DFT results

At the r²SCAN level, Al2As2Ga3N3 (space group Cm) shows a conventional cell volume (20 atoms) of 297.5 Å³. At the r²SCAN level, GdN4NbSi (space group C2/c) shows a conventional cell volume of 770.0 Å³, a number of formula units Z of 8 and a volume per atom of 13.75 Å³. At the r2SCAN+rVV10 level, Cl6Ga2InNp (space group R3) shows a conventional cell volume (hexagonal axes) of 867.6 Å³ and a number of formula units Z of 3. At the r2SCAN+rVV10 level, BeMgP4Si2 (space group I-4) shows a conventional cell volume of 298.6 Å³ and a number of atoms in the cell of 16. At the rev-vdW-DF2 level, C3H3P7S3 (space group P-1) shows a conventional cell volume (Z = 2) of 533.9 Å³ and a volume per atom of 16.69 Å³. According to PW91, In2Ag3Sn2 (space group C2/m) has a conventional cell volume of 320.9 Å³ and a number of formula units Z of 2. According to LDA, platinum (space group R-3m) has a conventional cell volume (hexagonal axes, 9 atoms) of 134.1 Å³. At the PBE level, HfSi (space group Cmcm) shows a conventional cell volume of 160.7 Å³ and a number of formula units Z of 4. According to HSE06, GeO2SiSr6 (space group Imm2) has a conventional cell volume of 514.7 Å³ and a number of atoms in the cell of 20. According to PBEsol, La3Ti2N6 (space group I4/mmm) has a conventional cell volume of 311.8 Å³ and a number of atoms in the cell of 22. According to SevenNet-l3i5 (machine-learned potential), Cu2AuIn (space group F-43m) has a conventional cell volume of 257.6 Å³ and a number of atoms in the cell of 16. At the PBE level, Co4CrY (space group Immm) shows a conventional cell volume of 334.8 Å³ and a number of formula units Z of 4. According to r2SCAN+rVV10, Hf3MoAs6 (space group Pmc21) has a conventional cell volume of 1467 Å³, a number of atoms in the cell of 80 and a volume per atom of 18.34 Å³. At the r²SCAN level, ErGeMn (space group Pnma) shows a conventional cell volume of 231.5 Å³, a number of formula units Z of 4 and a volume per atom of 19.29 Å³. At the PET-OMAD-S+D3(BJ) (machine-learned potential) level, NaCl-type sodium iodide shows a conventional cell volume of 244.2 Å³ and a number of atoms in the cell of 8. According to r²SCAN, CdMgMn4S2Se4 (space group P1) (remark: not the ground state) has a conventional cell volume of 300.9 Å³, a number of formula units Z of 1 and a volume per atom of 25.08 Å³. According to r²SCAN, Be2C2Nb (space group P6_3/mmc) has a conventional cell volume (Z = 2) of 85.90 Å³. At the r²SCAN level, AgTe3YZn (space group R3m) shows a conventional cell volume (hexagonal axes, 18 atoms) of 554.6 Å³. At the PBEsol level, AlPtW6 (space group P-4m2) shows a conventional cell volume of 246.4 Å³ and a number of formula units Z of 2. At the SevenNet-l3i5 (machine-learned potential) level, chromium phosphide (space group I4/mmm) shows a conventional cell volume of 59.60 Å³ and a number of atoms in the cell of 4. According to r2SCAN+D4, seleninyl fluoride (space group Pca2_1) has a conventional cell volume of 251.2 Å³, a number of formula units Z of 4 and a volume per atom of 15.70 Å³. At the r²SCAN level, CsKYTaO5 (space group P4/n) shows a conventional cell volume (18 atoms) of 307.8 Å³. According to HSE06+D3(BJ), S8TiV2W (space group Pmm2) has a conventional cell volume of 200.9 Å³ and a number of atoms in the cell of 12. According to r2SCAN+U, FeMnO5Y (space group Pbam) has a conventional cell volume of 354.2 Å³ and a number of formula units Z of 4. At the HSEsol level, rock-salt yttrium antimonide shows a conventional cell volume (Z = 4) of 230.7 Å³. At the r²SCAN level, Mn3Al2Si4 (space group C222) shows a conventional cell volume (18 atoms) of 213.5 Å³. At the PBEsol level, NbMnNiGa (space group F-43m) shows a conventional cell volume (16 atoms) of 206.7 Å³ and a volume per atom of 12.92 Å³. According to PET-OMAD-S (machine-learned potential), ordered Al0.5In0.5Sb (space group P-4m2) has a conventional cell volume of 126.9 Å³ and a number of atoms in the cell of 4. According to r2SCAN+rVV10, Rb2Se3Zr (space group Cmcm) has a conventional cell volume (Z = 4) of 814.6 Å³ and a volume per atom of 33.94 Å³. At the PBEsol level, PtRh7 (space group Fmm2) shows a conventional cell volume (32 atoms) of 439.6 Å³. According to r²SCAN, S8Tm6Y (space group Fm-3m) has a conventional cell volume of 1267 Å³ and a number of atoms in the cell of 60. According to r2SCAN+D3(BJ), Sn2S3Se (space group Cm) has a conventional cell volume of 286.1 Å³ and a number of atoms in the cell of 12.